crystal, space group, system, method, "near-Fermi-level density of states (DOS, window half-width ≈ 0.2 eV) [states/eV per atom]"
(110) La2H5 surface, "I4_1/amd, No. 141", film 9.7 angstroms in thickness, HISS, 0.168
BaCa2Sn, "Cmcm, No. 63", under biaxial strain of -0.8% in the (001) plane, BEEF-vdW, 0.570
YFeIrSi2, "I-4m2, No. 119", under biaxial strain of +1% in the (001) plane, optB88-vdW, 0.422
CoAu3Sn4, "P-3m1, No. 164", -, MVS, 0.380